First-principles data

| compound | symmetry | theory | remark | result |
|---|---|---|---|---|
| tetragonal BaO2 | I4/mmm | LAK | - | unit cell volume 102.8 Å³; number of formula units Z 2 |
| tetragonal Cu2GaAlSe4 | I-42m | rMS-RPBEl | - | unit cell volume (16 atoms) 354.5 Å³ |
| monoclinic TbPaSe4 | C2/m | r2SCAN+rVV10 | - | unit cell volume (Z = 2) 362.4 Å³ |
| chalcopyrite MgGeSb2 | - | PBEsol | - | unit cell volume (Z = 4) 497.9 Å³ |
| Zr3W2 | I4/mmm | OFR2 | - | unit cell volume 193.8 Å³; number of atoms in the cell 10 |
| In2GaSe2S | Cm | PET-OMAD-S+D3(BJ) (machine-learned potential) | - | unit cell volume 601.3 Å³; number of atoms in the cell 24 |
| monoclinic RbAuSeS2 | C2/c | r2SCAN | - | unit cell volume 584.7 Å³; number of atoms in the cell 20; volume per atom 29.24 Å³ |
| monoclinic Y2PtGa3 | Cm | r2SCAN | - | unit cell volume (Z = 2) 238.1 Å³ |
| tetragonal Pt2PdAl | P4/mbm | SevenNet-0 (machine-learned potential) | doubtful: it relaxed to a cell whose proportions differ from the given one's by over 8% | unit cell volume 120.7 Å³; number of formula units Z 2 |
| trigonal Ni2CoCl6 | P-31m | r2SCAN+U | - | unit cell volume 193.8 Å³; number of atoms in the cell 9 |
| monoclinic Sr3P2 | C2/m | r2SCAN | - | unit cell volume (30 atoms) 980.3 Å³ |
| triclinic SrB6O10 | P1 | r2SCAN | - | unit cell volume 135.7 Å³; number of atoms in the cell 17 |
| Sn2Ge2TeSe3 | Cm | HSE06 | - | unit cell volume 424.7 Å³; number of atoms in the cell 16 |
| cubic In7AlSb8 | F-43m | PET-MAD-S 1.6+D3(BJ) (machine-learned potential) | - | unit cell volume 2157 Å³; number of atoms in the cell 64 |
| NbCl4 | C2/m | r2SCAN+rVV10 | - | unit cell volume 486.0 Å³; number of formula units Z 4 |
| orthorhombic Cs2Au4AsP | Amm2 | TPSS | - | unit cell volume 540.3 Å³; number of formula units Z 2; volume per atom 33.77 Å³ |
| Cd7Ge | P4/mmm | r2SCAN | - | unit cell volume 172.5 Å³; number of atoms in the cell 8 |
| tetragonal Pt3AuZn4 | P4/mmm | BEEF-vdW | - | unit cell volume (8 atoms) 122.9 Å³ |
| triclinic MnGa7Ta8F48 | P1 | r2SCAN | - | unit cell volume 1030 Å³; number of formula units Z 1; volume per atom 16.09 Å³ |
| Cs2TlNiOF5 | I4mm | r2SCAN+U | - | unit cell volume (20 atoms) 344.0 Å³ |
| monoclinic GaIn3P3Sb | Cm | r2SCANh | - | unit cell volume (16 atoms) 419.2 Å³ |
| CsSn2Br5 | Ima2 | r2SCAN+rVV10 | - | unit cell volume (Z = 4) 1086 Å³; volume per atom 33.95 Å³ |
| cubic IrPtCuAl | F-43m | N12 | - | unit cell volume 213.4 Å³; number of formula units Z 4 |
| orthorhombic MnCl2 | Pnnm | HSE06 | - | unit cell volume 137.0 Å³; number of formula units Z 2; volume per atom 22.83 Å³ |